formula & symmetry & system & method & remark & result \\
\hline
BaCaAg4 & No. 191 & - & r²SCAN & - & ε″ (interband, 3 eV) 5.3; ε″ (interband, 5 eV) 3.8 \\
Mo2W7 & P-3m1 & - & PBEsol+DMFT & - & maximum long-time d-shell magnetic moment in the paramagnetic phase 0.063 μ_B; max. d-shell μ_inst 1.714 μ_B; ratio of the quasiparticle effective mass to the band mass 1.020 \\
CuAuGa & No. 40 & - & r²SCAN & - & bulk modulus K 126 GPa \\
Sc6TeO12 & No. 148 & - & r²SCAN & - & V/N 11.4 Å³ per atom \\
4H-SiC & P63mc & vanadium (V, which isn't a vacancy) on Si's site & HSE06 & - & net spin magnetic moment ms at defect charge +1 0 μ_B; net spin magnetic moment ms at defect charge 0 1 μ_B; net spin magnetic moment ms at defect charge -1 2 μ_B \\
AgAsO2 & No. 11 & - & r²SCAN & doubtful: it relaxed to a cell whose proportions differ from the given one's by over 8% & mean electronic dielectric constant ε∞ 5.334; directionally averaged long-wavelength refractive index 2.309 \\
Ca2ZrSi4O12 & No. 11 & - & r²SCAN & - & hole effective mass mh* normal to the (001) plane 2.4 m₀; m*h,a 7.2 m₀; hole effective mass along the b axis 12 m₀ \\
SnVS3Se & P3m1 & - & rVV10 & - & V/N 21.7 Å³ per atom \\